{"formula": "LaNaSe₂", "sg": "R3̄m", "xc": "r2SCAN+rVV10", "max. phonon frequency [cm⁻¹]": 218, "maximum longitudinal phonon frequency at the Gamma point [cm⁻¹]": 218, "centroid of the phonon DOS [cm⁻¹]": 123, "Debye temperature from the mean phonon frequency [K]": 236, "largest phonon band gap [cm⁻¹]": 0, "zero-point energy [meV atom⁻¹]": 22.9}